First-principles data

| Formula | Space group | Case | Method | VBM depth below vacuum [eV] |
|---|---|---|---|---|
| In2PAs | Cm | (010) slab, 10.6 Å film | LDA | 5.13 |